Calculated properties

formula & symmetry & theory & total spin moment [μB per formula unit] \\
\hline
Na2SiAs2 & No. 72 & rev-vdW-DF2 & 0.00 \\
FeSb2 & No. 140 & HSE06 & 2.93 \\
Na4Ce3PuS8 & No. 166 & r2SCAN & 0.00 \\
PbTi3O7 & No. 166 & HSE06 & 0.00 \\